* CaFe2O4-type calcium gallate, substitutional Be impurity at the Ga site: r²SCAN, against HSE06's band edges acceptor level position above E_v 1.33 eV, min(E_T − E_V, E_C − E_T) for the deepest defect level 1.33 eV
* La3BiO6 (R-3, No. 148), Co interstitial: r²SCAN, against HSE06's band edges acceptor level position above E_v 2.26 eV, min(E_T − E_V, E_C − E_T) for the deepest defect level 1.68 eV
* Cd2ZnS3 (Imm2, No. 44), substitutional P impurity at the S site: r²SCAN, against HSE06's band edges acceptor level position above E_v 0.89 eV, min(E_T − E_V, E_C − E_T) for the deepest defect level 0.89 eV
* CsAsSe2 (C2/c), Ge on As's site: r²SCAN, against HSE06's band edges acceptor level position above E_v 1.39 eV, min(E_T − E_V, E_C − E_T) for the deepest defect level 1.16 eV
* RbLi4AsI2 (P4/mmm, No. 123), substitutional Te impurity at the I site: r²SCAN+rVV10, against HSE06's band edges acceptor level position above E_v 0.52 eV, min(E_T − E_V, E_C − E_T) for the deepest defect level 0.52 eV
* BeGeAsP (Cc, No. 9), substitutional Ni impurity at the Ge site: r²SCAN, against HSE06's band edges acceptor level position above E_v 0.28 eV, min(E_T − E_V, E_C − E_T) for the deepest defect level 0.28 eV
* wurtzite indium phosphide, substitutional Cd impurity at the In site: a hydrogen-like model (on r²SCAN's band mass) (remark: a hydrogen-like estimate) acceptor level position above E_v 0.06 eV, min(E_T − E_V, E_C − E_T) for the deepest defect level 0.06 eV
* Cd3BeSe4 (P-43m, No. 215), substitutional N impurity at the Se site: r²SCAN+rVV10, against HSE06's band edges acceptor level position above E_v 0.26 eV, min(E_T − E_V, E_C − E_T) for the deepest defect level 0.26 eV
* MgBeTe2 (I-42d), interstitial F: r²SCAN+rVV10, against HSE06's band edges acceptor level position above E_v 0.53 eV, min(E_T − E_V, E_C − E_T) for the deepest defect level 0.53 eV
* orthorhombic zinc tin nitride (Pna21, No. 33), substitutional Na impurity at the Zn site: r²SCAN, against HSE06's band edges acceptor level position above E_v 0.18 eV, min(E_T − E_V, E_C − E_T) for the deepest defect level 0.18 eV
* Ge2O3 (R-3), Ga on Ge's site: r²SCAN+rVV10, against HSE06's band edges (remark: relaxed again to a c axis 11% shorter than its try's) acceptor level position above E_v 0.68 eV, min(E_T − E_V, E_C − E_T) for the deepest defect level 0.68 eV
* barium hexatitanate (BaTi6O13) (P-1, No. 2), substitutional Pb impurity at the Ti site: r²SCAN, against HSE06's band edges acceptor level position above E_v 3.20 eV, min(E_T − E_V, E_C − E_T) for the deepest defect level 1.11 eV
* Zn2Sn2SbP3 (C2, No. 5), F interstitial: a hydrogen-like model (on r²SCAN+rVV10's band mass) (remark: a hydrogen-like estimate) acceptor level position above E_v 0.02 eV, min(E_T − E_V, E_C − E_T) for the deepest defect level 0.02 eV
* Ag2CdSiTeSe3 (Cm, No. 8), substitutional Cu impurity at the Cd site: r²SCAN+rVV10, against HSE06's band edges acceptor level position above E_v 0.06 eV, min(E_T − E_V, E_C − E_T) for the deepest defect level 0.06 eV